Simulation summary

Within PET-OMat-S (machine-learned potential), Li2UN2 (11-20) (P-3m1, No. 164) (6.9 Å thick film) is found to have a surface energy of 1.02 J/m2.